Computed values

Compound & Symmetry & Case & Theory & Remark & Result \\
\hline
Mo$_{2}$IrAg$_{2}$Pt$_{3}$ & Pmm2 & - & DFT-r2SCAN & - & formation energy per atom 0.04 eV/atom \\
InAlAs$_{2}$ (001) covered by Mo$_{5}$Si$_{3}$ & - & - & r²SCAN with HSE06 band edges & this method failed its lab check & Schottky barrier to the conduction band 0.57 eV; Schottky barrier to the valence band 0.79 eV \\
CdI2-type nickel dioxide & - & -0.75% uniaxial strain along [1-100] & r²SCAN+D3(BJ) & - & min. optical phonon freq. at Γ (imag. as negative) 530.5 1/cm; lattice thermal conductivity (κ$_{xx}$ + κ$_{yy}$ + κ$_{zz}$)/3 at 300 K 259.4 W/m-K; in-plane (⊥ c) lattice thermal conductivity at 300 K 387.2 W/m-K; κ$_{L}$ along the c axis at 300 K 3.892 W/m-K; mean κ$_{lat}$ of the monoisotopic crystal at T = 300 K 316.5 W/m-K \\
LaY$_{2}$TaO$_{7}$ & Cmcm & - & DFT-r2SCAN & - & conduction-band effective mass 1.60 m₀ \\
CoInTiS$_{3}$ & P2$_{1}$/m & - & DFT-r2SCAN & - & elastic constant C$_{11}$ 41.3 GPa; elastic constant C$_{12}$ 7.2 GPa; elastic constant C$_{13}$ 19.6 GPa; elastic constant C$_{22}$ 111 GPa; elastic constant C$_{23}$ 20.2 GPa; elastic constant C$_{33}$ 88.8 GPa \\
Fm-3m NaCl(100) on P-3m1 Sm2O2Se(01-11) & - & - & r²SCAN+rVV10 with HSE06 band edges & 4f levels left out & valence band offset ΔE$_{v}$ (positive if lower in Sm$_{2}$O$_{2}$Se) -3.25 eV; conduction band offset ΔE$_{c}$ (positive if lower in Sm$_{2}$O$_{2}$Se) 0.465 eV \\
CaLaAuGa & F-43m & - & DFT-PBEsol & - & V/N 24.7 Å^3/atom \\
amorphous Si-Ba-Mg-O (cation ratio Si:Ba:Mg = 59:28:13) & - & - & r²SCAN+rVV10 & a learned potential made the glass; this method failed its lab check; its conductivities tend to be low & AF thermal conductivity at 600 K 0.690 W/m-K \\
Li$_{2}$SrBi$_{3}$TcO$_{13}$ & P$\bar{3}$ & - & vdW-DF-cx & - & computed band gap 1.50 eV \\
Mg$_{3}$Cd$_{3}$SSe$_{5}$ & Cm & Bi substitutional on Mg (site 2 of 3), 1 in 9 & DFT-PBEsol & - & energy of substitution 3.34 eV \\
Cu$_{2}$GaBS$_{4}$ & I$\bar{4}$ & Cr substitutional on Cu, site 2a at 0 0 0 & r²SCAN with HSE06 band edges & - & (-/2-) charge transition level above the VBM 2.63 eV; (-/2-) charge transition level below the CBM 0.45 eV \\
LaZrIr & P4/nmm & - & DFT-r2SCAN & - & d$_{NN}$(Zr–Ir) 2.71 Å; d$_{NN}$(La–Ir) 2.84 Å \\
SrMg$_{3}$SiN$_{4}$ & I4$_{1}$/a & N vacancy, site 16f at 0.05 0.08 0.2 & DFT-HSE06 & further charges may be stable & (3+/2+) charge transition level above the VBM 0.46 eV; (3+/2+) charge transition level below the CBM 3.30 eV; (2+/+) charge transition level above the VBM 0.96 eV; (2+/+) charge transition level below the CBM 2.81 eV; (+/0) charge transition level above the VBM 3.41 eV; (+/0) charge transition level below the CBM 0.35 eV \\
CuRhSnSe$_{4}$ & Imma & - & DFT-r2SCAN & - & one-dimensional rms displacement of Cu atoms at 0 K 0.051 Å; one-dimensional rms displacement of Rh atoms at 0 K 0.033 Å; one-dimensional rms displacement of Sn atoms at 0 K 0.037 Å; one-dimensional rms displacement of Se atoms at 0 K 0.039 Å \\
LaRh$_{3}$P$_{2}$ & C2/m & - & DFT-r2SCAN & - & shear modulus 72.3 GPa; Young's modulus (Y) 190 GPa; lateral contraction ratio ν 0.31; density ρ 8.69 g/cm³; bulk modulus of elasticity 171 GPa; elastic anisotropy index Aᵁ 0.32 \\
Y2CuGe2 & C2/m & - & DFT-r2SCAN & - & bulk modulus K 92 GPa \\
NaLi$_{2}$LaP$_{2}$ & P$\bar{3}$m1 & - & DFT-r2SCAN & - & average frequency weighted by the Na partial VDOS 178 1/cm; average frequency weighted by the Li partial VDOS 334 1/cm; average frequency weighted by the La partial VDOS 104 1/cm; average frequency weighted by the P partial VDOS 215 1/cm \\
MgCd5Te6 & P3m1 & - & PET-OMAD-S+D3(BJ) (machine-learned potential) & - & lattice thermal conductivity (κ$_{xx}$ + κ$_{yy}$ + κ$_{zz}$)/3 at 300 K 2.810 W/m-K; in-plane (⊥ c) lattice thermal conductivity at 300 K 2.859 W/m-K; κ$_{L}$ along the c axis at 300 K 2.714 W/m-K; mean κ$_{lat}$ of the monoisotopic crystal at T = 300 K 2.851 W/m-K \\
WCu & P2/m & - & DFT-r2SCAN & - & density ρ 14.90 g/cm³; energy relative to competing phases 59 meV per atom; cohesive energy of the solid 5.87 eV/atom; density of states at the Fermi energy 0.35 per eV per atom \\
silver trifluoride & Pnma & - & DFT-r2SCAN & without LO-TO splitting & highest-frequency Γ mode without LO–TO splitting 522 1/cm \\
yttrium hexaboride & Pm$\bar{3}$m & - & DFT-PBEsol & - & magnetic moment 0.00 Bohr magnetons per atom \\
DyMoO$_{4}$Cl & C2/m & antisite Cl on the O sublattice, site 8j at 0.2 0.31 0.15 & r²SCAN with HSE06 band edges & 4f levels left out & (+/0) charge transition level above the VBM 2.41 eV; (+/0) charge transition level below the CBM 1.39 eV \\
Zr$_{2}$Sn & I4/mmm & - & DFT-PBEsol & - & density of states N(E) averaged over approximately E$_{F}$ ± 0.2 eV 0.803 states/eV per atom; average Fermi velocity 2.874 10⁵ m/s; polycrystalline shear modulus in the Voigt-Reuss-Hill approximation 46.74 GPa; isotropic Young's modulus in the Voigt–Reuss–Hill (VRH) scheme 122.9 GPa; elastic constant C$_{11}$ 149.6 GPa; elastic constant C$_{12}$ 117.0 GPa \\
Mg3RhIr2Ga3 & P-62m & - & DFT-r2SCAN & - & Mg-site V$_{zz}$ -1.29 ×10²¹ V/m²; Mg quadrupolar asymmetry parameter η$_{Q}$ 0.65; Mg quadrupolar coupling magnitude 6.20 MHz; highest Mg NQR frequency 1.74 MHz; Rh quadrupolar asymmetry parameter η$_{Q}$ 0.00 \\